Ru₃Si₂B₂ (space group No. 65) was studied in PET-MAD-S 1.6 (machine-learned potential), where its unit cell volume equals 151.6 Å³, its number of atoms in the cell equals 14 and its volume per atom equals 10.83 Å³.